Calculated properties

Q: What does r²SCAN with HSE06 band edges give for O-site Cl (Cl_{O}) in BaZn2O3 [Immm] (Wyckoff position 2c at (0.5, 0.5, 0), growth conditions giving the defect its lowest formation energy) (remark: further charges may be stable)?
A: The formation energy E_f of the defect with charge 0 for a Fermi level at the top of the valence band is 3.43 eV.

Task: estimate the DFT-PBEsol result for Mg2Cd4Se3STe2 [P1].
Answer: B_0 48 GPa

Task: estimate the r²SCAN+rVV10 with HSE06 band edges result for TiO2(112) [I4_1/amd] grown on tetragonal BaWO4(001), lattice match 2.
Answer: valence band offset (TiO2 relative to BaWO4) 0.903 eV and conduction band offset (TiO2 relative to BaWO4) -1.72 eV

Q: What does r²SCAN with HSE06 band edges give for O-site N (N_{O}) in (H3O)LiSO4 [Pna2_1] (at (0.01, 0.3, 0.47) on Wyckoff site 4a, growth optimized to form this defect)?
A: The defect formation enthalpy with the Fermi energy at midgap is 1.28 eV.

Q: What does DFT (r2SCAN) give for Ca2Ni4SbAs3 [P-4m2]?
A: The ε′(633 nm) is -3.4 and the ε_2 at 633 nm is 8.6.

Q: What does DFT (r2SCAN) give for Fr2NaCaF6 [Fm-3m]?
A: The net spin moment is 0.10 μB/atom.

Q: What does hybrid DFT (HSE06) give for Fe8Pt6CoPd [P-1] (at a pressure of 20 GPa)?
A: The computed band gap E_g is 0.00 eV.

Q: What does r²SCAN+rVV10 give for the (001) surface of As2SO6 [P21212] (ending in 2 O over As2S, from the bulk band edges)?
A: The CBM depth below vacuum is 2.48 eV.

Q: What does DFT-PBEsol give for RbK2LaBr6 [R3] ((0001) biaxial strain, ε_∥ = +1%, ε_⊥ = 0)?
A: The computed band gap E_g is 4.15 eV.

Task: estimate the DFT (r2SCAN) result for Ti3Ni2Pd2P4 [Pm].
Answer: density of electronic states at ε_F 0.24 per eV per atom

Q: What does DFT (r2SCAN) give for MgNi6Zn6 [Immm]?
A: The Mg-site V_zz is 0.24 ×10²¹ V/m², the electric field gradient asymmetry η at the magnesium nucleus is 0.84, the Mg quadrupolar coupling magnitude is 1.13 MHz and the highest-frequency Mg NQR line is 0.307 MHz.

Q: What does r²SCAN + spin-orbit coupling give for conduction electrons in MgCd2Se2S [Cmc2_1]?
A: The 300 K Seebeck coefficient when doped to 1e+18 carriers per cubic centimeter is -274 μV/K, the 300 K Seebeck coefficient when doped to 1e+19 carriers per cubic centimeter is -107 μV/K and the 300 K Seebeck coefficient when doped to 1e+20 carriers per cubic centimeter is -28 μV/K.